Computed values

At the HSE06 hybrid DFT level, Ca2Cu2HfS5 (C2/m) shows a hole Fermi surface complexity factor (HSE06) of 1.4, a minimum effective mass of holes over all directions at the HSE06 level of 0.39 m0, a HSE06-calculated hole mass m_h along the highest-mass direction of 2.49 m0, a smallest HSE06 direct gap between the top two valence bands near the band edge of 0.08 eV, an assured hole Fermi surface complexity factor (HSE06) of 1.4 and an assured hole DOS mass m_dh calculated with the HSE06 hybrid functional of 0.96 m0.
At the HSE06 hybrid DFT level, chalcopyrite copper aluminium diselenide (I-42d) shows a hole Fermi surface complexity factor (HSE06) of 0.9, a minimum effective mass of holes over all directions at the HSE06 level of 0.62 m0, a HSE06-calculated hole mass m_h along the highest-mass direction of 0.98 m0, a smallest HSE06 direct gap between the top two valence bands near the band edge of 0.11 eV, an assured hole Fermi surface complexity factor (HSE06) of 0.9 and an assured hole DOS mass m_dh calculated with the HSE06 hybrid functional of 0.76 m0.